Simulation summary

- ordered Mg0.5Zn2.5Ir (space group No. 123): a learned potential, quasi-harmonic to first order, on a structure that the potential relaxed and DFT didn't linear thermal expansion coefficient αc at 300 K calculated with a machine learning interatomic potential 16.3 ppm/°C